r²SCAN gives FeRuTe4 [P2/m] (calculated at 300 K) a median MFP of heat-carrying phonons of 80 nm, a κ-weighted median phonon speed of 2.5 km s⁻¹ and a median relaxation time of heat-carrying phonons of 32 ps.
r2SCAN+rVV10 gives Ba7SnBi2O2 [I4/mmm] a shortest Ba–O distance of 2.68 angstrom, a shortest Ba–Bi distance of 3.55 angstrom and a shortest Ba–Sn distance of 3.79 angstrom.
r²SCAN predicts that Cd3Hg3Se2Te4 [Cm] has a lowest zone-centre optic mode frequency (negative when imaginary) of 18.02 cm^-1.
HSE gives KCoIrSe3 [P21/m] a calculated energy band gap of 1.90 eV.
r²SCAN gives Rh5Pt4 [I4/mmm] a formation energy per atom of -0.02 eV atom⁻¹.
r²SCAN predicts that Sc2CoNi3 [P63/mmc] has a worst-axis resistivity scaling figure of merit ρ0 × λ of 26.5 ×10⁻¹⁶ Ω m².
LDA predicts that the (001) surface of BaCdS2 [Pnma] (20.7 Å film) has a surface IP of 5.78 eV.
r²SCAN gives Nb2RuSi2 [P4/mbm] a real part ε1 of the complex permittivity for 633 nm light of 15 and an imaginary permittivity ε″ at 633 nm of 26.
r²SCAN predicts that Fe4Co3 [C2/m] has a plasma frequency ωp of 6.74 eV, a Fermi velocity vF (rms) of 7.15 ×10⁵ m/s, a bulk resistivity × electron mean free path of 9.47 ×10⁻¹⁶ Ω m², a ħω_p,min of 6.66 eV, a largest principal value of ωp of 6.83 eV and a figure of merit ρλ along the optimal transport axis of 9.13 ×10⁻¹⁶ Ω m².
PET-OMat-S (machine-learned potential) predicts that Ag4WO5 [I4/m] (+1% (001) biaxial strain) has a cell volume per atom of 15.0 A^3/atom.
HSE predicts that the point defect V_S in Mg2HgS3 [Fdd2] (16b site (0.01, 0.08, 0.88)) has a charge-state transition level (2+/0) referenced to the VBM of 1.51 eV, a charge-state transition level (2+/0) under the CBM of 1.24 eV, a charge-state transition level (0/2-) referenced to the VBM of 2.70 eV and a charge-state transition level (0/2-) under the CBM of 0.05 eV.
RPA+ on r2SCAN's orbitals gives diffusion of the Ti_Ga-V_Ga complex in GaAs (gallium arsenide) (zinc-blende, q=-2) (remark: this method missed its lab check) a migration energy Em for 3D transport of 1.87 eV.
r2SCAN+rVV10 gives Tl4Y3PuSe8 [R-3m] a m*_DOS (electrons) of 9.7 m_e, a 300 K effective density of conduction-band states NC of 7.6e+20 cm^-3, a separation between the lowest conduction band and the next one of the same spin of 0.01 eV, a mh* (DOS) of 8.1 m_e, a VB effective density of states at room temperature of 5.8e+20 cm^-3 and a valence-band separation Ev1 − Ev2 within the VBM spin channel of 0.05 eV.
r²SCAN gives V4SnSiC2 [P-6m2] a mean atoms-in-molecules (AIM) charge on V of 1.24 e, a mean atoms-in-molecules (AIM) charge on Sn of -0.60 e, a mean atoms-in-molecules (AIM) charge on Si of -0.79 e and a mean atoms-in-molecules (AIM) charge on C of -1.78 e.
r²SCAN gives Ta2C (tantalum hemicarbide) [Pnma] an average atomic basin volume of tantalum from Bader analysis of 15.1 Å^3 and an average atomic basin volume of carbon from Bader analysis of 11.1 Å^3.
mBEEF predicts that VP2O6F2 [P-3] has an average DOS within approximately ±0.4 eV of the Fermi level of 0.221 states/eV per atom, a spin polarization near EF of 100 % and a maximum local spin moment of 1.124 Bohr magnetons.
r2SCAN+rVV10 predicts that Na3VOS3 [R3m] has a mass per unit volume of 2.46 g/cc, an energy relative to competing phases of 68 meV atom⁻¹ and an E_coh per atom of 4.05 eV atom⁻¹.
r2SCAN+rVV10 gives In5I5Br [C2/m] a plasma frequency ωp of 2.15 eV, a Fermi velocity vF (rms) of 5.21 ×10⁵ m/s, a bulk resistivity × electron mean free path of 56.7 ×10⁻¹⁶ Ω m², a ħω_p,min of 1.07 eV, a largest principal value of ωp of 3.21 eV and a figure of merit ρλ along the optimal transport axis of 26.0 ×10⁻¹⁶ Ω m².
HSE06+SOC predicts that ZnPt3O6 [Cmmm] has a relaxation-time-normalized electrical conductivity of the undoped crystal parallel to the a axis at 600 K of 9.4e-05 ×10¹⁸ per Ω m s, a relaxation-time-normalized electrical conductivity of the undoped crystal parallel to the a axis at 900 K of 0.0051 ×10¹⁸ per Ω m s, an intrinsic b-axis conductivity normalised by the relaxation time τ at 600 K of 0.00015 ×10¹⁸ per Ω m s, an intrinsic b-axis conductivity normalised by the relaxation time τ at 900 K of 0.0073 ×10¹⁸ per Ω m s, an undoped electrical conductivity over relaxation time along the c axis at 600 K of 0.00076 ×10¹⁸ per Ω m s and an undoped electrical conductivity over relaxation time along the c axis at 900 K of 0.058 ×10¹⁸ per Ω m s.
GGA-PBEsol predicts that cubic Pb2ScNbO6 [Fm-3m] has a lowest zone-centre optic mode frequency (negative when imaginary) of -157.1 cm^-1, an average ε∞ of 7.220, a directionally averaged long-wavelength refractive index of 2.687 and a birefringence n∥ − n⊥ relative to the optic axis of 0.000.
HSE predicts that BaSrPdGa [R3m] has a cell volume per atom of 37.1 A^3/atom.
DD-RSH-CAM predicts that the point defect V_Te in CaAgSbTe3 [P21/m] (site multiplicity 2, Wyckoff letter e, coordinates 0.74 0.25 0.99) (remark: further charges may be stable) has a charge-state transition level (2+/0) referenced to the VBM of 0.48 eV and a charge-state transition level (2+/0) under the CBM of 0.75 eV.
r²SCAN predicts that TlSr(CO3)2 [C2/c] has a n(Tl 6s) per atom summed over filled states of 1.4, a barycentre of the filled part of the Tl 6s band referenced to the Fermi energy of -3.92 eV, a n(Tl 6p) per atom summed over filled states of 0.7, a barycentre of the filled part of the Tl 6p band referenced to the Fermi energy of -5.53 eV, a n(C 2p) per atom summed over filled states of 1.4 and a barycentre of the filled part of the C 2p band referenced to the Fermi energy of -7.07 eV.
r²SCAN predicts that Ca2AlNbO6 [I4/m] has a n(Al 3p) per atom summed over filled states of 0.7, a barycentre of the filled part of the Al 3p band referenced to the valence band edge Ev of -3.95 eV, a n(Nb 4d) per atom summed over filled states of 2.6, a barycentre of the filled part of the Nb 4d band referenced to the valence band edge Ev of -3.79 eV, a n(O 2p) per atom summed over filled states of 5.1 and a barycentre of the filled part of the O 2p band referenced to the valence band edge Ev of -2.21 eV.
r²SCAN predicts that amorphous Ni7Si3 (remark: a learned potential made the glass) has a harmonic specific heat at 100 K of 0.240 J g⁻¹ K⁻¹, a harmonic specific heat at 150 K of 0.338 J g⁻¹ K⁻¹, a harmonic specific heat at 200 K of 0.394 J g⁻¹ K⁻¹, a harmonic specific heat at 250 K of 0.428 J g⁻¹ K⁻¹, a harmonic specific heat at room temperature of 0.448 J g⁻¹ K⁻¹ and a harmonic specific heat at 400 K of 0.471 J g⁻¹ K⁻¹.
r²SCAN predicts that CoBe4Ga [F-43m] has an average atomic basin volume of cobalt from Bader analysis of 15.5 Å^3, an average atomic basin volume of beryllium from Bader analysis of 2.4 Å^3 and an average atomic basin volume of gallium from Bader analysis of 13.5 Å^3.
r²SCAN gives the (103) EuPd2P2 surface [I4/mmm] (Pd-terminated, with P beneath) a surface energy of 0.88 J/m².
r²SCAN predicts that Ta3B2As [P63/mmc] has a DOS(EF) of 0.19 per eV per atom.
r²SCAN gives LaAuGa [Pnma] a worst-axis resistivity scaling figure of merit ρ0 × λ of 18.8 ×10⁻¹⁶ Ω m².
HSE predicts that ordered Ge0.75Si0.25 [P-4m2] has a calculated energy band gap of 0.95 eV.
r2SCAN+rVV10 gives a film of Fe(110) on scheelite-structured BaWO4(001) (remark: this method failed a lab check: a work of adhesion's change between two substrates) an ideal work of separation (W_sep) of 1.08 J/m², an adhesion energy Wad (capped at twice the metal's surface energy) of 1.08 J/m² and a contact angle (CA) of 128 deg.
r2SCAN+rVV10 gives TiN(100) deposited on Ca3PN(100) a shortest film–substrate distance of 1.85 angstrom and an interface dipole (ID) of 0.973 eV.